Computed values

Calculations on Rb$_2$TeI$_2$Cl$_4$ (space group I4/m, no. 87) with r2SCAN+rVV10 yield a magnetic moment of 0.00 μB per formula unit.